Simulation summary

NaSbCl2F4 (P4_2/m) / HSE06 hybrid DFT / computed minimum direct energy gap 5.27 eV / computed SOC-corrected band gap 5.08 eV / computed spin-orbit-corrected direct band-gap energy 5.26 eV
Cu6InO8 (Fm-3m) / r2SCAN meta-GGA / enthalpy of formation -0.9 eV/atom
α-triphosphorus pentanitride (C2/c), As incorporated on the N sublattice (site 2 of 3), 1 out of 20 / DFT (PBEsol) / substitution energy E_sub 3.3 eV
Y4ScPd5 (P4/mmm) / r2SCAN meta-GGA / yttrium 4d occupation number per atom 2.0 / Y 4d-band center vs. EF (occupied states) -2.48 eV / scandium 3d occupation number per atom 1.7 / Sc 3d-band center vs. EF (occupied states) -2.32 eV / palladium 4d occupation number per atom 9.3 / Pd 4d-band center vs. EF (occupied states) -3.48 eV
Co2Mn3O8 (Pmn21) / r2SCAN+U and PBEsol+U / static k value 15
BaCa2I6 (R-3m) / rVV10 / lowest ω_opt(Γ) (< 0 if imaginary) 16.53 cm^-1
RaMoF6 (R-3m), -2% biaxial strain parallel to (11-20) / r2SCANh / highest spin moment of any atom 1.712 Bohr magnetons
Zr4GaC2 (Cmcm) / r2SCAN meta-GGA / plasma energy ħω_p 3.4 eV / Fermi velocity vF (rms) 0.40 ×10⁶ m/s / density of states at the Fermi level for both spins 0.45 per eV per atom / dimensionless electron–phonon coupling (EPC) strength λ 0.37 / transport electron-phonon coupling constant 0.42 / phonon energy at 50% of the integrated transport EPC strength λtr 22 meV
HfS2 (hafnium disulphide) (P2_1/m) / r2SCAN shifted to the HSE06 gap / computed absorption threshold measured from the band-gap energy 0.48 eV / direct absorption onset at α = 10 μm⁻¹ 2.74 eV / direct contribution to the absorption coefficient at 589 nm 0.00 per μm / photovoltaic efficiency limit of a 0.5 μm film from direct optical transitions 11.5 %
LaPdGa (P-6m2) / AM05 / DOS within ~0.2 eV of EF 0.797 states/eV per atom / Fermi-surface average of vF 4.345 10⁵ m/s
half-Heusler TaPtGa / HSE06 with spin–orbit coupling / Seebeck coefficient α at 900 K without doping -95 uV/K
Rb2Pu3TiO12 (R-3m) / HSE06 hybrid DFT / computed minimum direct energy gap 2.27 eV
K4CuV5O15Cl (P4) / r2SCAN meta-GGA / energy above the convex hull 0.0 meV/atom / crystal binding energy relative to isolated atoms 5.25 eV/atom / volumetric mass density 2.91 g/cm3
Ba4PbP (P4/mmm) / DFT (PBEsol) / enthalpy of formation -0.7 eV/atom
Rb3RhO4 (I4/mmm), under uniaxial strain of -3% in the [100] direction, other dimensions fixed / v2-sregTM / magnetic moment per atom 0.2 μB/atom
Ba2Nb2O7 (Cmc2_1), calculated at 300 K / r2SCAN meta-GGA / median group velocity of heat-carrying phonons along the direction of highest thermal conductivity 2.3 km/s / median lifetime of phonons carrying heat along the best-conducting direction 1.4 ps